compound	symmetry	system	functional	remark	result
AgSbTeO₆	No. 163	(11-24) slab, outermost layer O, subsurface AgSbTeO₄, from the bulk band edges	r2SCAN	-	surface electron affinity 5.5 eV
V₄MnCoO₁₂	No. 1	(010) slab, outermost layer O (out of VO), subsurface V (out of VO) and 2 O, from the bulk band edges	HSE06	-	surface electron affinity 5.5 eV
Ag2CdSiTeS3	Cm	(110) surface, ending in half a plane of Cd over S, from the bulk band edges	HSE06	-	surface electron affinity 4.4 eV
AgAuCl4	C2/c	sheet, 2 layers	HISS+SOC	-	surface electron affinity 5.5 eV
RhScLa₂O₆	No. 14	(10-1) slab, outermost layer 2 O, subsurface O, from the bulk band edges	r2SCAN	-	surface electron affinity 2.4 eV
VCs₂OF₅	No. 107	(100) slab, film thickness 6.2 Å	r2SCAN	-	surface electron affinity 4.5 eV
Ge₆SnSe₈	-	neutral Sn-on-Se antisite (SnSe) (next to 2 Ge and 1 Sn) in a sheet, periodic cell with 30 atoms	PBEsol	-	electron affinity 4.5 eV
FeP₃O₁₁	No. 15	(11-1) slab, outermost layer O, subsurface half a plane of O, O, P, half a plane of O, O, O and P, from the bulk band edges	HSE06	-	surface electron affinity 6.8 eV
CuSi₂P₃	No. 9	(110) slab, outermost layer Cu, subsurface P and Cu, from the bulk band edges	HSE06	-	surface electron affinity 3.8 eV
RuNbSb half-Heusler	-	(110) slab, outermost layer RuNbSb, subsurface RuNbSb, from the bulk band edges	r2SCAN	-	surface electron affinity 3.8 eV
HfMg₂O₄	No. 12	(100) slab, film thickness 15.8 Å	LDA	-	surface electron affinity 2.7 eV
LaFe3(BO3)4	R32	(11-23) surface, ending in 2 O (out of 3 O) over B, half a plane of Fe, O, half a plane of O, Fe, half a plane of B, O (out of LaO), half a plane of O and 3 O, from the bulk band edges	HSE06	-	surface electron affinity 4.0 eV
Pb(OH)Cl	Pnma	(101) surface, ending in Cl over H, from the bulk band edges	HSE06	-	surface electron affinity 2.3 eV
Sr₂P₄O₁₂·6H₂O	No. 2	(100) slab, outermost layer Sr, subsurface O, from the bulk band edges	HSE06	-	surface electron affinity 0.6 eV
BaMn2Bi2	I4/mmm	(101) surface, ending in half a plane of Ba over Mn, from the bulk band edges	HSE06	-	surface electron affinity 2.0 eV
wurtzite-derived Mg₂SbN₃	No. 36	(110) slab, film thickness 5.1 Å	HSE06	-	surface electron affinity 3.9 eV
BeCa₂Si₂O₇	No. 113	(101) slab, outermost layer O, subsurface Ca, 2 O, Si and BeO, from the bulk band edges	HSE06	-	surface electron affinity 0.8 eV
Y2WO6	P212121	(010) surface, ending in half a plane of Y over 4 O, 3 O, YO, Y, 3 O, W2O, W2O, 3 O, Y, YO, 3 O, 4 O, 4 Y and 4 O, from the bulk band edges	HSE06	-	surface electron affinity 2.0 eV
Na₂Ni(SeO₄)₂·2H₂O	No. 2	(001) slab, outermost layer O₂H, subsurface H, from the bulk band edges	HSE06	-	surface electron affinity 3.0 eV
α-Zn₂BaAs₂	-	(001) slab, outermost layer Ba, subsurface As, from the bulk band edges	HSE06	-	surface electron affinity 2.4 eV
GdTaO4	P2/c	(001) surface, ending in O over O and GdTa, from the bulk band edges	r2SCAN	-	surface electron affinity 3.3 eV
Hg6TeS3Se2	-	sheet	PBEsol	doubtful	electron affinity 4.9 eV
CdCu₂GeTe₂Se₂	No. 5	(11-1) slab, outermost layer CuSe, subsurface CuTe, from the bulk band edges	HSE06	-	surface electron affinity 5.1 eV
K2SrNb6Cl18	R-3	(01-12) surface, ending in K over 2 Cl, from the bulk band edges	HSE06	-	surface electron affinity 3.4 eV